Calculated properties

## AgFeSeO4 (Imma, orthorhombic)
r²SCAN+U+rVV10 results
net magnetic moment per f.u.: 0.00 μB

## CeNiTeO6 (P42nm, tetragonal)
r²SCAN+U results
net magnetic moment per f.u.: 0.00 μB

## V2Ni3PtSi6 (Fmm2, orthorhombic)
optPBE-vdW results
remark: another spin order may be lower
net magnetic moment per f.u.: 0.62 μB

## K2LiTa3O9 (Cmmm, orthorhombic)
r²SCAN results
net magnetic moment per f.u.: 0.00 μB